Computed values

r²SCAN predicts that trigonal LaPd₂InGa₂ (No. 164) has a permittivity at 633 nm (ε1) of -2.6 and a permittivity at 633 nm (ε2) of 13.

r²SCAN gives Ta5Mo4Ir (P4/mmm) a permittivity at 633 nm (ε1) of -4.0 and a permittivity at 633 nm (ε2) of 25.